{"formula": "Ca3AlGa2Si2NbO14", "sg": "C2", "xc": "DFT-r2SCAN", "cell volume [Å³]": 559.0, "number of atoms in the cell": 46}
{"formula": "Zn5NiO6", "sg": "C2/m", "xc": "r2SCAN+rVV10", "conventional cell volume [Å³]": 228.4, "number of atoms in the cell": 24}